DFT results

We ran PBEsol on F₂GeIK [P2₁/m, monoclinic] and found that its unit cell volume (Z = 2) is 273.4 Å³.
When CaCrMnP₂ [I4̄m2, tetragonal] is calculated with r2SCAN (remark: doubtful: it relaxed to a cell whose proportions differ from the given one's by over 8%), the cell volume is 165.7 Å³ and the number of formula units Z is 2.
We ran MACE-MPA-0 (machine-learned potential) on Cs2TaOBr4Cl [I4mm] and found that its cell volume is 649.3 Å³ and its number of atoms in the cell is 18.
When Bi4GeTe7 [P-3m1] is calculated with r2SCAN, the unit cell volume is 417.6 Å³ and the number of formula units Z is 1.
When C₂GeMo [R3m, rhombohedral] is calculated with r²SCAN+SOC, the unit-cell volume (hexagonal axes) is 149.9 Å³ and the number of atoms in the cell is 12.
When RuSn₂ [I4/mcm, tetragonal] is calculated with PBEsol, the unit-cell volume is 230.8 Å³, the number of atoms in the cell is 12 and the volume per atom is 19.23 Å³.
When MnNaO₄V [Pnma, orthorhombic] is calculated with r²SCAN+U, the conventional cell volume (28 atoms) is 346.4 Å³ and the volume per atom is 12.37 Å³.
When Ge₂O₆Ti [C2/c, monoclinic] is calculated with r2SCAN, the volume of the unit cell (36 atoms) is 463.0 Å³.
We ran r²SCAN+D3(BJ)-ATM+SOC on As₃Ga₆P₂Sb [P4̄m2, tetragonal] and found that its unit cell volume (12 atoms) is 270.6 Å³.
We ran r2SCAN on GeSe₂ [Fdd2, orthorhombic] and found that its cell volume V (24 atoms) is 676.9 Å³ and its volume per atom is 28.20 Å³.
When Bi₂Cl₂SeTe [P3m1, trigonal] is calculated with r²SCAN+rVV10, the conventional cell volume (6 atoms) is 188.0 Å³ and the volume per atom is 31.34 Å³.
We ran PBEsol on OSc₂Zr [P6₃/mmc, hexagonal] and found that its unit cell volume (8 atoms) is 134.4 Å³ and its volume per atom is 16.80 Å³.
We ran PBEsol on Cd₃Zn [Fm3̄m, cubic] and found that its volume of the unit cell is 317.3 Å³ and its number of formula units Z is 4.
When Ge₄SSe₃ [P4/mmm, tetragonal] is calculated with PET-OMAD-S (machine-learned potential), the conventional cell volume is 167.2 Å³ and the number of formula units Z is 1.
We ran r2SCAN on Co₃Na₂O₆ [C2/m, monoclinic] and found that its conventional cell volume (Z = 2) is 219.8 Å³.
We ran MACE-MPA-0 (machine-learned potential) on Au₄Bi₂Na [R3̄m, rhombohedral] and found that its unit-cell volume (hexagonal axes) is 485.1 Å³ and its number of formula units Z is 3.
When olivine-type Ca₂S₄Si is calculated with r²SCANh, the unit cell volume (Z = 4) is 691.6 Å³.
When AgPd₅ [C2/m, monoclinic] is calculated with HSE06, the volume of the conventional unit cell (Z = 2) is 184.2 Å³.
When V3Co [Pm-3n] is calculated with MACE-MPA-0 (machine-learned potential), the unit-cell volume is 98.93 Å³ and the number of atoms in the cell is 8.
We ran LDA on AuSb₂U [P4/nmm, tetragonal] (remark: not the ground state) and found that its conventional cell volume (8 atoms) is 177.9 Å³.
We ran r²SCAN+rVV10 on AlAsSi₃ [Cc, monoclinic] and found that its unit cell volume is 430.8 Å³, its number of atoms in the cell is 20 and its volume per atom is 21.54 Å³.
We ran LDA on AlPSnS [P3m1] and found that its volume of the unit cell is 92.53 Å³ and its number of atoms in the cell is 4.
When Cr₂O₅ [C2/m, monoclinic] is calculated with r²SCAN+U, the conventional cell volume is 184.8 Å³ and the number of atoms in the cell is 14.
We ran r²SCAN+U on F₆FeKMo [Cm, monoclinic] and found that its cell volume V (18 atoms) is 278.8 Å³.